Simulation summary

RbAu(IO3)4 (space group C2); r²SCAN shifted to the HSE06 gap; onset of direct absorption at 1 per μm: 3.76 eV; theoretical onset above band gap: 0.02 eV; onset of direct absorption at 10 per μm: 3.92 eV; direct absorption at 589 nm: 0.00 per μm; efficiency of an ideal solar cell 0.5 μm thick by direct absorption: 0.4 %